crystal	space group	system	functional	remark	result
K2BaPbBi2	Pmc21	-	r²SCAN+rVV10	-	energy above hull 12 meV/atom; cohesive energy 2.71 eV/atom; density 5.83 g/cm³; formation energy with spin-orbit coupling -0.666 eV/atom
Cu5Te4	P4mm	-	r2SCAN	-	shear modulus 16 GPa; Young's modulus 42 GPa
MgRhPt2	P4/mmm	-	r2SCAN	-	nearest neighbours (Mg–Rh) 2.75 Å; nearest neighbours (Pt–Pt) 2.75 Å
TbMn2Ge2	I4/mmm, no. 139	-	r2SCAN	-	formation energy -0.60 eV per atom
InGa3Sb2As2	Amm2, no. 38	-	SevenNet-0 (machine-learned potential)	without LO-TO splitting	highest zone-center phonon 196 cm⁻¹
α-O	C2/m, no. 12	P = 4.5 GPa	rev-vdW-DF2	-	magnetic moment 1.00 μB per atom
C18H20B2F6MnN12Sb	P-1, no. 2	-	r²SCAN+rVV10	-	mean Bader basin volume (F) 16.5 Å³
OsTe2Cl12	P-1, no. 2	-	r²SCAN+rVV10	-	mean spins with what they induce (Os) 2 μB
Ba2Ho(BO3)2Cl	P2_1/m, no. 11	point defect Mg_Ho	r²SCAN with HSE06 band edges	further charges may be stable; 4f levels left out	transition level above valence band (0/-1) 1.49 eV; transition level below conduction band (0/-1) 4.32 eV
MgSb2S4	C2/m	at 600 K	r²SCAN+rVV10	-	lattice thermal conductivity 1.6 W/(m K); isotopically pure lattice thermal conductivity 1.6 W/(m K); lattice thermal conductivity in 100 nm grains 1.4 W/(m K); lattice thermal diffusivity 1.0 mm²/s; isochoric heat capacity 1.57 MJ/(m³ K); heat capacity weighted anharmonic linewidth percent of frequency 5.8
SrGa2	P6/mmm, no. 191	(0001) surface, terminated by Sr over 2 Ga	r2SCAN	-	work function 3.13 eV
BaTiBi3	P6_3/mmc, no. 194	(10-10) surface, 6.5 Å slab	PBEsol	-	surface energy 0.34 J/m²
Na5YMo4O16	I4_1/a, no. 88	-	HSE06	-	calculated least direct gap 5.38 eV; calculated band gap with spin-orbit coupling 5.38 eV
SnTiMoS5Se	Cm, no. 8	-	r²SCAN+rVV10	-	volume 20.7 Å³ per atom
Cu2MgGeTe4	I-42m, no. 121	-	r²SCAN+rVV10	-	isochoric specific heat at 298 K 0.260 J/(g K)
Ba2Pt4Ga3Si	P-4m2, no. 115	-	r2SCAN	-	interband ε2 (3 eV) 7.9; interband ε2 (5 eV) 5.9